Within r²SCAN+U+rVV10, Ca3VBr8 [R-3m] is found to have a largest local spin moment inside an integration sphere of 2.62 Bohr magnetons.